formula  space group  method  result
Sc2Rh2Ga intermetallic  Immm, #71  r2SCAN  unit cell volume 174.4 Å³; number of atoms in the cell 10
Co4NiSi10  I4/m  MACE-MPA-0 (machine-learned potential)  cell volume 390.9 Å³; number of atoms in the cell 30
BaCuTeO6  P312, #149  r2SCAN  unit cell volume (9 atoms) 132.4 Å³
Ge3SbI5  P3m1, #156  r2SCAN+rVV10  unit cell volume (Z = 1) 316.5 Å³; volume per atom 35.17 Å³
SrLi2GeS2Se2  C2, #5  r2SCAN+rVV10  unit cell volume (Z = 2) 356.7 Å³
Al5P4Bi  I-4, #82  revPBE+D3  cell volume (Z = 2) 447.9 Å³
LuCu5 intermetallic  F-43m, #216  PBEsol  unit cell volume 324.0 Å³; number of atoms in the cell 24; volume per atom 13.50 Å³
C2H6O6  P21/c, #14  PET-MAD-S 1.6+D3(BJ) (machine-learned potential)  conventional cell volume 225.0 Å³; number of formula units Z 2